First-principles data

Sr2Ca2SbAsO (I4mm) was studied in r2SCAN with spin–orbit coupling, where its spin-orbit-induced spin splitting in the valence band equals 0.00 meV and its SOC-induced conduction-band spin splitting equals 0.00 meV. trigonal AcPtI (P-3m1) was studied in r2SCAN with spin–orbit coupling, where its spin-orbit-induced spin splitting in the valence band equals 0.00 meV, its valence-band spin-splitting coefficient α equals 0.00 eV Å, its SOC-induced conduction-band spin splitting equals 0.00 meV and its spin-splitting coefficient αCB equals 0.00 eV Å. Within r2SCAN with spin–orbit coupling, Bi3ScMo2O12 (C2/c) is found to have a spin-orbit-induced spin splitting in the valence band of 0.00 meV, a valence-band spin-splitting coefficient α of 0.00 eV Å, a SOC-induced conduction-band spin splitting of 0.00 meV and a spin-splitting coefficient αCB of 0.00 eV Å. orthorhombic K₂CdPb (Cmcm) was studied in r2SCAN with spin–orbit coupling, where its spin-orbit-induced spin splitting in the valence band equals 0.00 meV, its valence-band spin-splitting coefficient α equals 0.00 eV Å, its SOC-induced conduction-band spin splitting equals 0.00 meV and its spin-splitting coefficient αCB equals 0.00 eV Å. triclinic Ag₃CuS₂ (P1) was studied in r2SCAN with spin–orbit coupling, where its spin-orbit-induced spin splitting in the valence band equals 4 meV, its valence-band spin-splitting coefficient α equals 0.11 eV Å, its SOC-induced conduction-band spin splitting equals 0.00 meV and its spin-splitting coefficient αCB equals 0.11 eV Å. orthorhombic ordered MgTe₀.₇₅S₀.₂₅ (Pmn2₁) was studied in r2SCAN with spin–orbit coupling, where its spin-orbit-induced spin splitting in the valence band equals 0.00 meV, its valence-band spin-splitting coefficient α equals 0.14 eV Å and its SOC-induced conduction-band spin splitting equals 0.00 meV. Ba5Ag2F12 (C2/m) was studied in r2SCAN with spin–orbit coupling, where its spin-orbit-induced spin splitting in the valence band equals 0.00 meV, its valence-band spin-splitting coefficient α equals 0.00 eV Å, its SOC-induced conduction-band spin splitting equals 0.00 meV and its spin-splitting coefficient αCB equals 0.00 eV Å. tetragonal ScGe₂TaO₈ (I-4m2) was studied in r2SCAN with spin–orbit coupling, where its spin-orbit-induced spin splitting in the valence band equals 0.00 meV, its SOC-induced conduction-band spin splitting equals 20 meV and its spin-splitting coefficient αCB equals 0.24 eV Å. cubic CsNbN₂ (Fd-3m) was studied in r2SCAN with spin–orbit coupling, where its spin-orbit-induced spin splitting in the valence band equals 0.00 meV, its valence-band spin-splitting coefficient α equals 0.00 eV Å, its SOC-induced conduction-band spin splitting equals 0.00 meV and its spin-splitting coefficient αCB equals 0.00 eV Å. triclinic RbAlAs₂O₇ (P-1) was studied in r2SCAN with spin–orbit coupling, where its spin-orbit-induced spin splitting in the valence band equals 0.00 meV, its valence-band spin-splitting coefficient α equals 0.00 eV Å, its SOC-induced conduction-band spin splitting equals 0.00 meV and its spin-splitting coefficient αCB equals 0.00 eV Å. C18H17NO (P-1) was studied in r2SCAN with spin–orbit coupling, where its spin-orbit-induced spin splitting in the valence band equals 0.00 meV, its valence-band spin-splitting coefficient α equals 0.00 eV Å, its SOC-induced conduction-band spin splitting equals 0.00 meV and its spin-splitting coefficient αCB equals 0.00 eV Å. Within r2SCAN with spin–orbit coupling, Rb4SiSe4 (P42/nmc) is found to have a spin-orbit-induced spin splitting in the valence band of 0.00 meV, a valence-band spin-splitting coefficient α of 0.00 eV Å, a SOC-induced conduction-band spin splitting of 0.00 meV and a spin-splitting coefficient αCB of 0.00 eV Å. Within r2SCAN with spin–orbit coupling, SrInAlF6 (P312) is found to have a spin-orbit-induced spin splitting in the valence band of 2 meV, a SOC-induced conduction-band spin splitting of 5 meV and a spin-splitting coefficient αCB of 0.12 eV Å. monoclinic RbIn₅S₈ (C2/m) was studied in r2SCAN with spin–orbit coupling, where its spin-orbit-induced spin splitting in the valence band equals 0.00 meV, its valence-band spin-splitting coefficient α equals 0.00 eV Å, its SOC-induced conduction-band spin splitting equals 0.00 meV and its spin-splitting coefficient αCB equals 0.00 eV Å. monoclinic ordered ZnTe₀.₅S₀.₅ (Cm) was studied in r2SCAN with spin–orbit coupling, where its spin-orbit-induced spin splitting in the valence band equals 2 meV, its valence-band spin-splitting coefficient α equals 0.19 eV Å, its SOC-induced conduction-band spin splitting equals 1 meV and its spin-splitting coefficient αCB equals 0.10 eV Å. trigonal CdGeTeO₆ (P-31c) was studied in r2SCAN with spin–orbit coupling, where its spin-orbit-induced spin splitting in the valence band equals 0.00 meV, its valence-band spin-splitting coefficient α equals 0.00 eV Å, its SOC-induced conduction-band spin splitting equals 0.00 meV and its spin-splitting coefficient αCB equals 0.00 eV Å. trigonal ordered Cs₁.₅K₀.₅NaBi (P3m1) was studied in r2SCAN with spin–orbit coupling, where its spin-orbit-induced spin splitting in the valence band equals 0.00 meV, its SOC-induced conduction-band spin splitting equals 0.00 meV and its spin-splitting coefficient αCB equals 0.06 eV Å. monoclinic ScSnF₇ (P2₁/c) was studied in r2SCAN with spin–orbit coupling, where its spin-orbit-induced spin splitting in the valence band equals 0.00 meV, its valence-band spin-splitting coefficient α equals 0.00 eV Å, its SOC-induced conduction-band spin splitting equals 0.00 meV and its spin-splitting coefficient αCB equals 0.00 eV Å. Within r2SCAN with spin–orbit coupling, rhombohedral Cs₂CuAl₃F₁₂ (R-3m) is found to have a spin-orbit-induced spin splitting in the valence band of 0.00 meV, a valence-band spin-splitting coefficient α of 0.00 eV Å, a SOC-induced conduction-band spin splitting of 0.00 meV and a spin-splitting coefficient αCB of 0.00 eV Å. Within r2SCAN with spin–orbit coupling, rhombohedral CsLi₆NbO₆ (R-3m) is found to have a spin-orbit-induced spin splitting in the valence band of 0.00 meV, a valence-band spin-splitting coefficient α of 0.00 eV Å, a SOC-induced conduction-band spin splitting of 0.00 meV and a spin-splitting coefficient αCB of 0.00 eV Å. tetragonal Hg₂GeS₄ (I-42m) was studied in r2SCAN with spin–orbit coupling, where its spin-orbit-induced spin splitting in the valence band equals 2 meV, its SOC-induced conduction-band spin splitting equals 0.00 meV and its spin-splitting coefficient αCB equals 0.12 eV Å. monoclinic Ra₂LaTaO₆ (C2/m) was studied in r2SCAN with spin–orbit coupling, where its spin-orbit-induced spin splitting in the valence band equals 0.00 meV, its valence-band spin-splitting coefficient α equals 0.00 eV Å, its SOC-induced conduction-band spin splitting equals 0.00 meV and its spin-splitting coefficient αCB equals 0.00 eV Å. Within r2SCAN with spin–orbit coupling, monoclinic Na₃ZrF₇ (Cm) is found to have a spin-orbit-induced spin splitting in the valence band of 0.00 meV and a SOC-induced conduction-band spin splitting of 0.00 meV. Within r2SCAN with spin–orbit coupling, Al5As3S3 (Pmm2) is found to have a spin-orbit-induced spin splitting in the valence band of 0.00 meV, a valence-band spin-splitting coefficient α of 0.15 eV Å and a SOC-induced conduction-band spin splitting of 0.00 meV. rhombohedral (NH₃OH)₃PO₄ (R3c) was studied in r2SCAN with spin–orbit coupling, where its spin-orbit-induced spin splitting in the valence band equals 0.00 meV and its SOC-induced conduction-band spin splitting equals 0.00 meV. tetragonal K₂Ac₂Ti₃O₁₀ (I4/mmm) was studied in r2SCAN with spin–orbit coupling, where its spin-orbit-induced spin splitting in the valence band equals 0.00 meV, its valence-band spin-splitting coefficient α equals 0.00 eV Å, its SOC-induced conduction-band spin splitting equals 0.00 meV and its spin-splitting coefficient αCB equals 0.00 eV Å. Within r2SCAN with spin–orbit coupling, LiZr2(PO4)3 (P21/c) is found to have a spin-orbit-induced spin splitting in the valence band of 0.00 meV, a valence-band spin-splitting coefficient α of 0.00 eV Å, a SOC-induced conduction-band spin splitting of 0.00 meV and a spin-splitting coefficient αCB of 0.00 eV Å. monoclinic lithium periodate (P2₁/c) was studied in r2SCAN with spin–orbit coupling, where its spin-orbit-induced spin splitting in the valence band equals 0.00 meV, its valence-band spin-splitting coefficient α equals 0.00 eV Å, its SOC-induced conduction-band spin splitting equals 0.00 meV and its spin-splitting coefficient αCB equals 0.00 eV Å. Within r2SCAN with spin–orbit coupling, triclinic C₈H₂₄Ge₂InP (P-1) is found to have a spin-orbit-induced spin splitting in the valence band of 0.00 meV, a valence-band spin-splitting coefficient α of 0.00 eV Å, a SOC-induced conduction-band spin splitting of 0.00 meV and a spin-splitting coefficient αCB of 0.00 eV Å. Within r2SCAN with spin–orbit coupling, monoclinic K₂GeSe₂S (C2/m) is found to have a spin-orbit-induced spin splitting in the valence band of 0.00 meV, a valence-band spin-splitting coefficient α of 0.00 eV Å, a SOC-induced conduction-band spin splitting of 0.00 meV and a spin-splitting coefficient αCB of 0.00 eV Å. Within r2SCAN with spin–orbit coupling, C9H8N2S (P43) is found to have a spin-orbit-induced spin splitting in the valence band of 1 meV and a SOC-induced conduction-band spin splitting of 0.00 meV. triclinic C₁₃H₁₁Br₂NO₃S₂ (P-1) was studied in r2SCAN with spin–orbit coupling, where its spin-orbit-induced spin splitting in the valence band equals 0.00 meV, its valence-band spin-splitting coefficient α equals 0.00 eV Å, its SOC-induced conduction-band spin splitting equals 0.00 meV and its spin-splitting coefficient αCB equals 0.00 eV Å.